Calculated properties

DFT-r2SCAN predicts that BaHI (No. 129) has a hole mass (harmonic mean over directions) of 0.722 m_e.
DFT-r2SCAN gives Zn6SSe2Te3 (No. 6) a hole mass (harmonic mean over directions) of 0.273 m_e.
HLE17 predicts that Ba2SrCaO8 (Immm) (remark: doubtful) has a hole mass (harmonic mean over directions) of 3.199 m_e.
DFT-PBEsol gives Ag3Al2GaSe6 (No. 157) a hole mass (harmonic mean over directions) of 0.461 m_e, a shear modulus (Hill average) of 22.92 GPa, a Young's modulus (Hill average) of 62.09 GPa, a highest zone-centre vibration of the computed cell of 329.8 cm⁻¹, an energy of mixing from AgAlSe2 and AgGaSe2 in the P3m1 structure of 0.914 meV/atom and a Poisson's ratio (Hill average) of 0.354.
HLE17 predicts that RbCsSc2S4 (No. 187) has a hole mass (harmonic mean over directions) of 0.755 m_e.
optPBE-vdW predicts that HgIn2SeTe3 (No. 1) has a hole mass (harmonic mean over directions) of 0.133 m_e.
DFT-HSE06 predicts that RbCaH3 (Pm-3m) (+2.4% biaxial strain in the (001) plane) (remark: doubtful) has a hole mass (harmonic mean over directions) of 1.911 m_e.
EV93 gives SrAl2S4 (I422) a hole mass (harmonic mean over directions) of 1.568 m_e.
DFT-PBEsol predicts that CaPb2Te3 (No. 12) (remark: doubtful) has a hole mass (harmonic mean over directions) of 0.778 m_e.
DFT-r2SCAN gives Mg2Zn2Se3Te (R3m) a hole mass (harmonic mean over directions) of 0.340 m_e.
GLLB-SC predicts that C10H6Tl2F4N4 (No. 12) (at 2 gigapascals) (remark: doubtful) has a hole mass (harmonic mean over directions) of 2.654 m_e.
WC gives ZnIn4P4Se (No. 160) a hole mass (harmonic mean over directions) of 0.156 m_e.
DFT-r2SCAN predicts that Na2SiMoN4 (I-4) (remark: doubtful) has a hole mass (harmonic mean over directions) of 1.643 m_e.
WC gives PbSi5C6 (Pmm2) a hole mass (harmonic mean over directions) of 0.691 m_e.
vdW-DF3-opt1 gives LaYCu2S2Te2 (No. 7) a hole mass (harmonic mean over directions) of 0.330 m_e and an energy of mixing from YCuSTe and LaCuSTe in the P21/c structure of 6.697 meV/atom.
DFT-PBEsol predicts that Na2HgSiS4 (No. 121) has a hole mass (harmonic mean over directions) of 1.268 m_e, an elastic constant C11 of 49.76 GPa, an elastic constant C12 of 39.68 GPa, an elastic constant C13 of 29.24 GPa and an elastic constant C33 of 65.15 GPa.
mBJ gives Al3PAsSb (No. 8) a hole mass (harmonic mean over directions) of 0.447 m_e.
DFT-PBEsol predicts that Rb3VO4 (P-43m) (remark: doubtful) has a hole mass (harmonic mean over directions) of 2.294 m_e.
DFT-r2SCAN gives CsYMnCl6 (No. 163) (remark: doubtful) a hole mass (harmonic mean over directions) of 4.770 m_e.
DFT-PBEsol predicts that Cs3Rb2CuBiSb (No. 160) (at 4 gigapascals) has a hole mass (harmonic mean over directions) of 0.826 m_e.
r²SCAN-L gives BeHgMgSe3 (Imm2) a hole mass (harmonic mean over directions) of 0.364 m_e.
DFT-PBEsol gives K2Na2PoTe (No. 129) (2/2 SL) a hole mass (harmonic mean over directions) of 0.606 m_e, a shear modulus (Hill average) of 9.27 GPa, a Young's modulus (Hill average) of 23.54 GPa, an elastic constant C11 of 31.80 GPa, an elastic constant C12 of 6.05 GPa and an elastic constant C13 of 12.49 GPa.
mBJ gives ZrGeO4 (No. 88) (+6.75% shear deformation between [100] and [001]) (remark: doubtful) a hole mass (harmonic mean over directions) of 1.562 m_e.
DFT-PBEsol gives Mg3Zn2S3Se2 (No. 160) a hole mass (harmonic mean over directions) of 0.428 m_e.